Calculated properties

monoclinic dilithium peroxide [C2/m, #12] was studied in MACE-MPA-0 (machine-learned potential), where its unit cell volume (8 atoms) equals 75.83 Å³. Within PBE, tetragonal BaTiO3 [P4mm] is found to have a unit cell volume (Z = 1) of 68.09 Å³ and a volume per atom of 13.62 Å³. Within PBE, orthorhombic BaIrIn2 [Cmcm, #63] is found to have a unit cell volume of 426.7 Å³ and a number of formula units Z of 4. CdMg3STe3 [R3m] was studied in B1WC, where its cell volume V (hexagonal axes) equals 727.5 Å³ and its number of atoms in the cell equals 24. Within MS2, cubic Pd3In [Fm-3m, #225] is found to have a unit cell volume (16 atoms) of 252.1 Å³. tetragonal MoVAl6 [P4/mmm, #123] was studied in r2SCAN+SOC, where its unit cell volume (Z = 1) equals 117.3 Å³ and its volume per atom equals 14.66 Å³. trigonal BaSrFe4O8 [P-31m, #162] was studied in PBE, where its unit-cell volume (14 atoms) equals 208.6 Å³. orthorhombic In4PNSb2 [Amm2, #38] was studied in HSE06, where its cell volume V (16 atoms) equals 430.5 Å³. Within PBEsol, Y2MnCuSi4 [Amm2] is found to have a unit cell volume of 264.3 Å³, a number of atoms in the cell of 16 and a volume per atom of 16.52 Å³. tetragonal BaSrTa2O6 [P4/mmm, #123] was studied in vdW-DF2, where its unit cell volume equals 144.1 Å³ and its number of atoms in the cell equals 10. Within PBEsol, tetragonal UNi2Ge2 [I4/mmm, #139] is found to have a unit cell volume of 153.9 Å³ and a number of formula units Z of 2. Within PBE, hexagonal zirconium(III) nitride [P-6m2, #187] is found to have a unit cell volume of 24.70 Å³ and a number of atoms in the cell of 2. orthorhombic V2TaMoSi4 [Pmm2, #25] was studied in PBEsol, where its cell volume V (Z = 1) equals 111.6 Å³. Sc3Co2Sn [P4/mmm] was studied in SevenNet-0 (machine-learned potential), where its unit cell volume (6 atoms) equals 107.7 Å³. orthorhombic Li7Ge2 [Cmmm, #65] was studied in PBE, where its cell volume V equals 545.4 Å³ and its number of atoms in the cell equals 36. Within SevenNet-l3i5 (machine-learned potential), tetragonal TaCoGe [P4/nmm, #129] is found to have a volume of the conventional unit cell of 86.67 Å³ and a number of atoms in the cell of 6. Within BLYP, tetragonal VMo7 [P4/mmm, #123] is found to have a cell volume of 129.1 Å³ and a number of atoms in the cell of 8. gamma-CuBr [F-43m] was studied in PBEsol, where its cell volume equals 176.7 Å³ and its number of atoms in the cell equals 8. SrCu2Te2 [P-3m1] was studied in r2SCAN+rVV10, where its volume of the unit cell equals 125.2 Å³, its number of formula units Z equals 1 and its volume per atom equals 25.04 Å³. double perovskite Ba2CdWO6 [Fm-3m, #225] was studied in r2SCAN, where its unit cell volume (40 atoms) equals 588.9 Å³. chalcopyrite AISe was studied in LAK, where its cell volume equals 476.8 Å³ and its number of formula units Z equals 4. tetragonal CsNa2VSe4 [I-42m, #121] was studied in r2SCAN, where its cell volume (16 atoms) equals 510.7 Å³. Within r2SCAN, TiSiO4 [F-43m] is found to have a cell volume V of 491.1 Å³ and a number of formula units Z of 4. Within LDA+U, tetragonal iron mononitride [I4/mmm, #139] is found to have a volume of the unit cell (Z = 2) of 36.61 Å³ and a volume per atom of 9.153 Å³. Within r2SCAN, orthorhombic Hf3NiAs7 [Pnma, #62] is found to have a volume of the unit cell of 789.4 Å³, a number of formula units Z of 4 and a volume per atom of 17.94 Å³. monoclinic Mg2AlO2(BO3) [P2/m, #10] was studied in r2SCAN, where its unit-cell volume equals 165.4 Å³, its number of atoms in the cell equals 18 and its volume per atom equals 9.190 Å³. trigonal Na3In3SeS5 [P31m, #157] was studied in PET-OMAD-S (machine-learned potential), where its cell volume V (Z = 1) equals 257.5 Å³ and its volume per atom equals 21.46 Å³. chalcopyrite copper indium ditelluride was studied in MACE-MPA-0 (machine-learned potential), where its unit-cell volume (16 atoms) equals 501.0 Å³. Within r2SCAN, orthorhombic Ag9Zn [Pmmm, #47] is found to have a unit-cell volume of 169.7 Å³, a number of atoms in the cell of 10 and a volume per atom of 16.96 Å³. tetragonal germanium oxide [P43212, #96] was studied in PBE, where its cell volume V equals 189.7 Å³ and its number of atoms in the cell equals 12. orthorhombic Y3In2N5 [Immm, #71] was studied in r2SCAN, where its unit-cell volume equals 278.4 Å³ and its number of atoms in the cell equals 20. orthorhombic ZrHfSi2 [Pmmm, #47] was studied in PET-OMat-S (machine-learned potential), where its unit-cell volume equals 71.98 Å³ and its number of atoms in the cell equals 4.